Simulation summary

Crystal; Space group; Functional; Remark; Result
CGaW₂; P6₃/mmc, #194; DFT-r2SCAN; -; "unit-cell volume (Z = 2) 105.9 Å³; volume per atom 13.24 Å³"
L12 FePt₃; -; DFT-PBEsol; not the ground state; conventional cell volume (4 atoms) 57.44 Å³
In₂KSb₂; C2/m, #12; r2SCAN+rVV10; -; unit cell volume (Z = 2) 337.4 Å³
GeSSc₂; P6₃/mmc, #194; DFT-r2SCAN; -; "unit cell volume 158.3 Å³; number of atoms in the cell 8"
LaO₃Y; C2/m, #12; DFT-HSE06; -; "volume of the conventional unit cell 299.7 Å³; number of atoms in the cell 20"
Au₂BaInZn₂; C2/m, #12; MACE-MPA-0 (machine-learned potential); -; conventional cell volume (Z = 2) 283.3 Å³
O₈P₂SiW; Pm, #6; rev-vdW-DF2; -; "volume of the conventional unit cell 149.9 Å³; number of formula units Z 1"
O₆Sn₅Zn; Cm, #8; DFT-PBE; -; "cell volume V 454.2 Å³; number of formula units Z 2; volume per atom 18.92 Å³"
Sr2RuGeO6; I4/m; MACE-MPA-0 (machine-learned potential); -; unit-cell volume (20 atoms) 242.2 Å³
Cl₃Te; Cm, #8; PET-MAD-S 1.6+D3(BJ) (machine-learned potential); -; "cell volume 473.7 Å³; number of formula units Z 4; volume per atom 29.61 Å³"
InY4Zn2Al; R-3m; SG4; -; "cell volume V (hexagonal axes) 556.9 Å³; number of formula units Z 3"
GaN₃ScY; P3m1, #156; DFT-PBEsol; -; "unit-cell volume 69.60 Å³; number of atoms in the cell 6"
ordered CsGaI₁.₅Br₁.₅; R3m, #160; r2SCAN+rVV10; -; volume of the unit cell (hexagonal axes, 30 atoms) 1278 Å³
GeMoO5; Pbcn; r2SCAN+rVV10; -; "unit-cell volume 608.7 Å³; number of atoms in the cell 56"
Hf₈PSe₃₂Te₇; C2/m, #12; vdW-DF-cx; -; volume of the conventional unit cell (Z = 2) 2454 Å³
Ta2PSe2; P-3m1; optB86b-vdW; -; "conventional cell volume 100.9 Å³; number of formula units Z 1"
BaCuZn₂; Cmcm, #63; MACE-MPA-0 (machine-learned potential); -; "cell volume 379.1 Å³; number of atoms in the cell 16"
Cs₄Na₄Sb; I4/m, #87; DFT-r2SCAN; -; "unit cell volume 1181 Å³; number of atoms in the cell 18; volume per atom 65.59 Å³"
BaO₇P₂Zn; P-1, #2; r2SCAN+D3; -; "volume of the conventional unit cell (22 atoms) 283.1 Å³; volume per atom 12.87 Å³"
N₅Ti₄Zr; R-3m, #166; DFT-r2SCAN; -; "conventional cell volume (hexagonal axes) 299.7 Å³; number of formula units Z 3; volume per atom 9.990 Å³"
B₆P; R-3m, #166; PET-OMat-S (machine-learned potential); -; "cell volume V (hexagonal axes) 368.1 Å³; number of atoms in the cell 42"
NiPt; R-3m, #166; revPBE; -; "volume of the unit cell (hexagonal axes) 82.91 Å³; number of atoms in the cell 6"
AuInTh; P6₃mc, #186; DFT-PBE; -; unit cell volume (6 atoms) 153.4 Å³
AlCsO₂; Fd-3m, #227; DFT-r2SCAN; -; "conventional cell volume 536.3 Å³; number of formula units Z 8"
Cd₂CsNaSb₂; P-3m1, #164; DFT-PBEsol; -; "unit cell volume 188.9 Å³; number of formula units Z 1"
ordered In₀.₅Al₀.₅N; Cm, #8; DFT-r2SCAN; -; unit cell volume (24 atoms) 308.2 Å³
N₂STi₂; P-3m1, #164; DFT-r2SCAN; -; "unit-cell volume (5 atoms) 60.50 Å³; volume per atom 12.10 Å³"
lithium niobate-type GeO₃Zn; -; DFT (LDA); -; unit cell volume (hexagonal axes, 30 atoms) 283.2 Å³
AlLaPdZn₂; Imm2, #44; HSEsol; -; "volume of the unit cell 194.7 Å³; number of atoms in the cell 10"
KNaGe2H6; Pm; DFT-PBEsol; -; "unit-cell volume 145.1 Å³; number of atoms in the cell 10"
Y6CoGa2; P-62m; DFT-r2SCAN; -; volume of the unit cell (Z = 1) 231.6 Å³
C₆GePb₃; R3m, #160; rev-vdW-DF2; -; unit cell volume (hexagonal axes, 30 atoms) 440.9 Å³